C14H14Cl2Sn (C2/c) / HSE06 hybrid DFT / calculated smallest valence-to-conduction band separation at the same k-point: 3.89 eV / calculated E$_g$ (with SOC): 3.74 eV / calculated direct gap E$_g$,dir with spin-orbit coupling included: 3.90 eV